Computed values

tetragonal Ca<sub>2</sub>La<sub>2</sub>BeN<sub>4</sub> [I4/mmm, No. 139] was studied in r²SCAN, where its cell volume (Z = 2) equals 298.1 Å³.
Within r²SCAN, cubic Mg<sub>3</sub>ZnO<sub>4</sub> [Pm-3m, No. 221] is found to have a cell volume V of 75.30 Å³ and a number of formula units Z of 1.
stibnite (antimony trisulfide) was studied in PBE+D3, where its volume of the conventional unit cell equals 469.6 Å³ and its number of atoms in the cell equals 20.
Within r²SCAN+rVV10, trigonal Lu<sub>4</sub>NH<sub>4</sub> [P3m1, No. 156] is found to have a unit-cell volume of 116.5 Å³, a number of atoms in the cell of 9 and a volume per atom of 12.94 Å³.
tetragonal AgIn<sub>2</sub>PSe<sub>2</sub> [I-4m2, No. 119] was studied in MACE-MPA-0 (machine-learned potential), where its cell volume (Z = 2) equals 338.6 Å³.
Within r²SCAN, orthorhombic CsPtOsO<sub>6</sub> [Imma, No. 74] is found to have a cell volume V (36 atoms) of 520.9 Å³ and a volume per atom of 14.47 Å³.
Within PBE, hexagonal hafnium silicate (HfSiO<sub>4</sub>) [P6<sub>3</sub>mc, No. 186] is found to have a unit cell volume of 279.3 Å³ and a number of atoms in the cell of 12.
Within GFN1-xTB (tight binding), Ga2InPAs2 [I-4m2] is found to have a conventional cell volume (12 atoms) of 290.1 Å³.